La$_{3}$SbO$_{3}$ [C2/m] / r2SCAN meta-GGA / modulus of rigidity: 35.7 GPa / elastic modulus: 94.0 GPa / Poisson's ratio: 0.32 / crystallographic density D$_{x}$: 6.26 g/cm³ / bulk modulus (K): 84.7 GPa / universal anisotropy factor A$_{U}$: 0.16